rutile SnO2 (P42/mnm), Nb on Sn's site next to Zn on Sn's site
functional: HSE06
binding energy (positive if bound) for E_F at midgap: 1.47 eV
binding energy (positive if bound) for E_F at the CBM: 1.47 eV
binding energy (positive if bound) for neutral defects: 2.98 eV

Ni4Rh4Zn (I4/mmm)
functional: r2SCAN
interband ε_2 at 0.5 eV: 84
interband ε_2 at 0.75 eV: 70
interband ε_2 at 1 eV: 63
interband ε_2 at 1.25 eV: 55
interband ε_2 at 1.5 eV: 47
interband ε_2 at 2 eV: 26

LiAg2InCl6 (R3)
functional: r2SCAN
Li–Cl nearest-neighbor distance: 2.51 angstrom
In–Cl nearest-neighbor distance: 2.53 angstrom
Ag–Cl nearest-neighbor distance: 2.61 angstrom

KCrP2Se4S3 (C2)
functional: r²SCAN+rVV10
mean atomic volume: 25.1 Å^3/atom

V2CP MAX phase (P63/mmc)
functional: r2SCAN
n(V 3d) per atom summed over filled states: 3.9
vanadium 3d band centre (filled states only, Fermi level at zero): -3.23 eV
n(C 2p) per atom summed over filled states: 3.3
carbon 2p band centre (filled states only, Fermi level at zero): -4.71 eV
n(P 3p) per atom summed over filled states: 3.6
phosphorus 3p band centre (filled states only, Fermi level at zero): -4.53 eV

LaNi2Al5 (Immm)
functional: r2SCAN
interband ε_2 at 3 eV: 15
interband ε_2 at 5 eV: 9.4

CeRuS3 (Pnma)
functional: HSE06
calculated smallest direct gap: 1.14 eV
calculated fundamental gap including spin–orbit effects: 0.97 eV

Na2Cu3Ge4O12 (P-1)
functional: r2SCAN
11 component of the elastic stiffness tensor in Voigt notation: 179 GPa
12 component of the elastic stiffness tensor in Voigt notation: 50.5 GPa
13 component of the elastic stiffness tensor in Voigt notation: 54.8 GPa
22 component of the elastic stiffness tensor in Voigt notation: 81.6 GPa
23 component of the elastic stiffness tensor in Voigt notation: 37.3 GPa
33 component of the elastic stiffness tensor in Voigt notation: 133 GPa